DFT results

- mitrofanovite Pt3Te4 (space group R-3m): RPA on RPBE's orbitals, for rev-vdW-DF2's lowest face surface energy γ (RPA) 0.33 J/m^2